Calculations on tetragonal lithium tantalum molybdenum oxide (LiTaMoO6) (P-42_1m) with r2SCAN yield a net magnetization of 0.00 μB/atom.
Calculations on trigonal BiAs2Te3I3 (P31m) with r2SCAN+rVV10 yield a net magnetization of 0.00 μB/atom.
Calculations on CaLaCo2O6 (P21) with r2SCAN (remark: the magnetic order is undecided) yield a net magnetization of 0.10 μB/atom.
With r2SCAN+rVV10, we obtain for monoclinic CuZn(OH)4 (Pm) a net magnetization of 0.00 μB/atom.
Calculations on orthorhombic sodium cadmium sulfide (Na2CdS2) (Ibam) with r2SCAN+rVV10 yield a net magnetization of 0.00 μB/atom.
Calculations on ZrOsInGa4 (P4/mmm) with r2SCAN yield a net magnetization of 0.00 μB/atom.
Calculations on La3Tl5 (Cmcm) with r2SCAN+rVV10 yield a net magnetization of 0.00 μB/atom.
With r2SCAN+rVV10, we obtain for rhombohedral scandium molybdenum zinc carbide (ScMo2Zn5C2) (R-3m) a net magnetization of 0.00 μB/atom.
Calculations on tetragonal manganese phosphide (Mn3P2) (P-4m2) with r2SCAN yield a net magnetization of 1.00 μB/atom.
Calculations on monoclinic titanium vanadium oxide (TiV3O8) (P2/m) (+1% biaxial strain parallel to (001), zero out-of-plane strain) with PBEsol yield a net magnetization of 0.25 μB/atom.
With r2SCAN, we obtain for tetragonal ordered Ba0.5Sr0.5Be2P2 (P4/mmm) a net magnetization of 0.00 μB/atom.
With r2SCAN, we obtain for cubic lithium europium fluoride (LiEuF3) (Pm-3m) a net magnetization of 1.40 μB/atom.
Calculations on trigonal Ni2AsO6 (P312) with r2SCAN yield a net magnetization of 0.33 μB/atom.
With PBE, we obtain for orthorhombic HfVMo intermetallic (Imma) a net magnetization of 0.00 μB/atom.
Calculations on β-K2CO3 (C2/c) with r2SCAN yield a net magnetization of 0.00 μB/atom.
With r2SCAN, we obtain for rhombohedral Tl2CdAs2Te5 (R3m) a net magnetization of 0.00 μB/atom.
Calculations on orthorhombic rubidium mercury fluoride (RbHgF4) (Cmmm) with HSE06 yield a net magnetization of 0.00 μB/atom.
Calculations on monoclinic manganese vanadium fluoride (MnVF8) (C2/m) with r2SCAN+U+rVV10 yield a net magnetization of 0.00 μB/atom.
Calculations on Sr3SbBO3 (P63/mmc) with r2SCAN yield a net magnetization of 0.00 μB/atom.
Calculations on CdIn2Se4 (P-42m) with HSE06+D3 yield a net magnetization of 0.00 μB/atom.
With PBEsol, we obtain for tetragonal strontium beryllium germanide (SrBe2Ge2) (I4/mmm) a net magnetization of 0.00 μB/atom.
Calculations on tetragonal barium nickel phosphide (BaNi2P4) (I4/mmm) with PBEsol yield a net magnetization of 0.00 μB/atom.
Calculations on tetragonal Ba2MnSb2O (I-4m2) with r2SCAN yield a net magnetization of 0.00 μB/atom.
Calculations on orthorhombic barium nickel arsenide (BaNi2As4) (Immm) with r2SCAN yield a net magnetization of 0.00 μB/atom.